DFT results

cubic NaTaO₃ (Pm3̄m) by r²SCAN → unit cell volume (Z = 1) 61.57 Å³
Rb₈LaFe (P3̄m1) by r²SCAN → unit cell volume 1455 Å³, number of formula units Z 2
BaCaPd₂O₆ (Amm2) by HSE06 → unit cell volume 245.0 Å³, number of formula units Z 2
Be₂Zn₃Se₄Te (R3m) by HSE06 → unit cell volume (hexagonal axes, 30 atoms) 653.4 Å³, volume per atom 21.78 Å³
ordered Ga₀.₆Al₀.₄As (Imm2) by PET-OMAD-S (machine-learned potential) → unit cell volume 456.3 Å³, number of atoms in the cell 20, volume per atom 22.82 Å³
HfSiC₂ (Pmc2₁) by BLYP → unit cell volume 107.9 Å³, number of formula units Z 2, volume per atom 13.49 Å³
InMoO (P2/m) by r²SCAN → unit cell volume 603.0 Å³, number of atoms in the cell 36
AgSc₅S₈ (C2/m) by r²SCAN → unit cell volume 580.2 Å³, number of formula units Z 2